DFT-r2SCAN predicts that Cd1 Hf2 O6 Sr1 (space group R3) has a magnetic moment of 0.00 μB/formula unit. DFT-HSE06 gives Au8 Co1 Cu1 (space group Cmmm) (remark: not the ground state) a net moment of 2.6 μB/formula unit. DFT-r2SCAN gives Y12MgFe6 (space group Im-3) a total magnetic moment of 8.43 μB per formula unit. DFT (LDA) gives Mn9SiGe2 (space group P-3m1) (remark: another spin order may be lower) a total magnetization of 16.53 μB per formula unit. DFT-r2SCAN predicts that Gd3SbO3 (space group C2/m) has a total spin moment of 0.00 μB per formula unit. DFT-r2SCAN predicts that Zr3Mn8Zn (space group P3m1) has a net magnetic moment of 0.00 μB per formula unit. DFT-r2SCAN predicts that As2 Hg1 Sn6 (space group Fd-3m) has a total magnetic moment of 0.00 μB per formula unit. DFT-HSE06 predicts that Co6 Pd1 Pt1 (space group Cm) (remark: another spin order may be lower) has a total spin moment per formula unit of 13.28 μB. DFT-HSE06 gives Ag1 Ni2 S4 V1 (space group P-42m) (remark: other calculations of this phase find no net moment) a total magnetic moment of 2.0 μB/formula unit. DFT-r2SCAN gives B1 F18 Rh5 (space group P-1) a magnetic moment per formula unit of 0.00 μB. PBEsol+SOC gives CoPt3Ni2 (space group Cmmm) a magnetic moment of 3.98 μB/formula unit. DFT-r2SCAN gives InBF4 (indium(I) tetrafluoroborate) (space group Pnma) a net moment of 0.00 μB/formula unit. RPBE gives hexagonal manganese arsenide a total spin moment of 3.19 μB/formula unit. PBE0 gives KOsF6 (potassium hexafluoroosmate(V)) (space group R-3) (remark: the magnetic order is undecided) a total magnetic moment of 0.00 μB per formula unit. DFT-PBE predicts that Fe1 Li1 Mn1 O4 (space group Imma) has a total spin moment of 5.87 μB/formula unit. r2SCAN+rVV10 predicts that Mg1 Sc2 Te4 (space group C2/m) has a net moment of 0.00 μB/formula unit. r2SCAN+rVV10 gives Cl1 F4 P1 (space group Cmcm) a net magnetic moment of 0.00 μB per formula unit. rSCAN gives Co3Pd (space group Pm-3m) a total spin moment of 6.00 μB/formula unit. DFT-PBE predicts that TaCoB (space group Pnma) has a total magnetization of 0.00 μB per formula unit. r2SCAN+rVV10 gives Cs2SnP2 (space group Ibam) a total magnetic moment of 0.00 μB per formula unit. DFT-r2SCAN gives Cs1 Cu2 Te4 V1 (space group Pma2) a total magnetic moment of 0.00 μB per formula unit. DFT-r2SCAN gives Ba3MnNb2O9 (barium manganese niobate) (space group P-3m1) a total magnetization of 0.00 μB per formula unit. DFT-r2SCAN predicts that B12 Cu1 Li1 Si2 (space group Pc) has a net magnetic moment of 0.00 μB per formula unit. DFT-r2SCAN gives CuPd2O5 (space group C2/c) a total spin moment per formula unit of 0.00 μB.